Task: estimate the r²SCAN result for CrNb$_{5}$C$_{5}$ (space group Cm).
Answer: density ρ 7.33 g cm⁻³, E$_{hull}$ (compound itself excluded from the hull) 51 meV per atom, cohesive energy (E$_{coh}$) 7.24 eV/atom and total DOS at the Fermi energy 0.30 per eV per atom